{"compound": "Cs2Al2O9P2", "space_group": "P-1", "method": "r²SCAN", "isochoric heat capacity (50 K) [J/(mol K)]": 76, "isochoric heat capacity (100 K) [J/(mol K)]": 129, "isochoric heat capacity (200 K) [J/(mol K)]": 201, "isochoric heat capacity (298 K) [J/(mol K)]": 250, "isochoric heat capacity (600 K) [J/(mol K)]": 324, "isochoric heat capacity (1000 K) [J/(mol K)]": 354}